Simulation summary

- tetragonal La4N4OSr in I4/m, No. 87, holes in the valence band: r2SCAN + spin-orbit coupling (remark: The undoped crystal's own electrons and holes change the coefficient by 10 μV/K or more up to 10¹⁸ per cm³ at 600 K and up to 10¹⁹ at 900 K, and the second set's often at heavier doping and lower temperature too. Those values, of which some even have their sign reversed, hang on the gap, and on giving electrons and holes the same relaxation time. r2SCAN usually makes a gap too narrow. HSE06 gives these bands a gap of 1.31 eV) S at carrier concentration 1e+18 cm⁻³ and T = 900 K -134 μV/K, S at carrier concentration 1e+19 cm⁻³ and T = 900 K 392 μV/K, S at carrier concentration 1e+20 cm⁻³ and T = 900 K 380 μV/K, S at carrier concentration 1e+21 cm⁻³ and T = 900 K 194 μV/K
- hexagonal CuSbYb in P6_3/mmc, No. 194, holes in the valence band: r2SCAN + spin-orbit coupling (remark: The undoped crystal's own electrons and holes change the coefficient by 10 μV/K or more up to 10²¹ per cm³ at 300 K, up to 10²¹ at 600 K and up to 10²¹ at 900 K, and the second set's often at heavier doping and lower temperature too. Those values, of which some even have their sign reversed, hang on the overlap, and on giving electrons and holes the same relaxation time. r2SCAN can close a real gap) S at carrier concentration 1e+18 cm⁻³ and T = 900 K -80 μV/K, S at carrier concentration 1e+19 cm⁻³ and T = 900 K -80 μV/K, S at carrier concentration 1e+20 cm⁻³ and T = 900 K -80 μV/K, S at carrier concentration 1e+21 cm⁻³ and T = 900 K -84 μV/K